DFT results

compound & symmetry & theory & result \\
\hline
NbMn2 & P63/mmc & r²SCAN+D4 & volume of the unit cell 174.6 Å³; number of formula units Z 4; volume per atom 14.55 Å³ \\
Ti2BN & Cmcm & r²SCAN & volume of the unit cell (Z = 4) 161.4 Å³ \\